DFT results

When MgCaF4 (space group Pmmn) is calculated with PET-MAD-S 1.6+D3(BJ) (machine-learned potential), the unit-cell volume is 138.8 Å³ and the number of formula units Z is 2.

We ran r2SCAN meta-GGA on SnTiCd2O6 (space group R3) and found that its conventional cell volume (hexagonal axes) is 375.4 Å³, its number of atoms in the cell is 30 and its volume per atom is 12.51 Å³.

We ran rVV10 on Pb2SSe (space group P4/nmm) and found that its volume of the conventional unit cell is 231.4 Å³ and its number of formula units Z is 2.

When Sr2CrTaO6 (space group P4/mcc) is calculated with r2SCAN meta-GGA (remark: not the ground state), the cell volume V (Z = 2) is 247.6 Å³.